{"compound": "Al8ScY3", "space_group": "R3m, #160", "method": "DFT-r2SCAN", "g(EF) [per eV per atom]": 0.57}
{"compound": "V3ScCs2F12", "space_group": "R-3m, #166", "method": "r2SCAN+U", "g(EF) [per eV per atom]": 0.11}
{"compound": "Zn4AgTi", "space_group": "P6/mmm, #191", "method": "DFT-r2SCAN", "g(EF) [per eV per atom]": 0.47}
{"compound": "Au2Ag2Mg7", "space_group": "Imm2, #44", "method": "DFT-r2SCAN", "g(EF) [per eV per atom]": 0.30}